Simulation summary

NbAl12 (space group Im-3) / r2SCAN / unit-cell volume 443.3 Å³ / number of formula units Z 2
Ca2LaF7 (space group Imm2) / r2SCAN / unit-cell volume 264.0 Å³ / number of atoms in the cell 20